DFT results

Compound & Space group & Method & Remark & Magnetic moment [μB per formula unit] \\
\hline
La6O12Re & R-3, no. 148 & r2SCAN meta-GGA & the magnetic order is undecided & 1.00 \\